Crystal	Space group	System	Method	Remark	Substitution energy [eV]
Pb2 Se3 Tl2	#2	$\mathrm{Bi_{Pb}}$ defect, 1 in 8	LDA	doubtful: it includes the strain energy of another functional's geometry	0.71
Cs3KS2	P-4m2	O substituting for S, 1 in 8	PBEsol	-	0.36
Zr2AuAl2	C2/m	Ag substituting for Au, 1 in 6	HSE06	-	1.19
Al2 B1 In1 P4	#38	$\mathrm{Be_{B}}$ defect, 1 in 4	PBEsol	-	-1.19
monoclinic As$_{2}$Te$_{3}$	-	$\mathrm{B_{Te}}$ defect (site 3 of 3), 1 in 18	rVV10	doubtful	2.71
YCu2O4	C2/c	Cd substituting for Cu, 1 in 8	r2SCAN+rVV10	-	-0.32
In4Ga3As3Sb4	P1	Zn substituting for In (site 1 of 4), 1 in 8	r2SCAN	-	0.37
C1 Ge7 Si8	#6	$\mathrm{Al_{Si}}$ defect (site 3 of 8), 1 in 16	MACE-MPA-0 (machine-learned potential)	-	0.28
Au2 Cu1 Ti1	#123	$\mathrm{Pt_{Au}}$ defect, 1 in 16	HSE06	doubtful: the cells may differ in a second way, such as a distortion that only some of them made, so their differences needn't come from the stated change	-0.82
Ag1 La4 Zn3	#123	$\mathrm{Pd_{Ag}}$ defect, 1 in 4	WC	doubtful: it includes the strain energy of another functional's geometry	-1.01
Sb2 Se2 Te1	#166	$\mathrm{Pt_{Sb}}$ defect, 1 in 26	MS-B86bl	doubtful: it includes the strain energy of another functional's geometry	0.57
Ag2 Al2 Co1	#107	$\mathrm{Ga_{Al}}$ defect (12-fold site), 1 in 10	r2SCAN	-	0.31
Ca1 P2 Zr1	#166	$\mathrm{Sc_{Zr}}$ defect, 1 in 7	PET-MAD-S 1.6 (machine-learned potential)	-	0.08
Ir2 Pu1	#227	$\mathrm{Hf_{Pu}}$ defect, 1 in 8	optPBE-vdW	doubtful: it includes the strain energy of another functional's geometry	0.42
Co6 P4 Ti1	#187	$\mathrm{Cl_{P}}$ defect (6-fold site), 1 in 12	HSE06	-	3.35
antiperovskite Ba$_{3}$SnO	-	$\mathrm{Se_{O}}$ defect, 1 in 8	MACE-MPA-0+D3(BJ) (machine-learned potential)	-	3.64
Cd4 Se3 Te3 Zn2	#156	$\mathrm{Bi_{Cd}}$ defect (site 3 of 4), 1 in 12	r2SCAN	-	2.39
L12 TiPt3	Pm-3m	W substituting for Ti, 1 in 8	PBEsol	-	3.37
famatinite Cu$_{3}$SbS$_{4}$	#121	$\mathrm{Se_{Sb}}$ defect, 1 in 4	PBEsol	-	1.33
Ir3 La2 Mn1	#166	$\mathrm{Pt_{Ir}}$ defect, 1 in 12	PBEsol	-	-0.62
Sb2 Sn1 Te4	#166	$\mathrm{Re_{Sb}}$ defect, 1 in 8	r2SCAN	doubtful: it includes the strain energy of another functional's geometry	1.96
Pd1 Pt1 Ti1	#62	$\mathrm{Mg_{Ti}}$ defect, 1 in 8	PET-OMat-S (machine-learned potential)	-	0.67
Cu3 Ti5	#123	$\mathrm{Mg_{Ti}}$ defect (site 2 of 3), 1 in 20	HSE06	-	1.14
ordered In$_{0.75}$Al$_{0.25}$As	#166	$\mathrm{Sb_{In}}$ defect (site 2 of 2), 1 in 12	PBEsol	-	0.15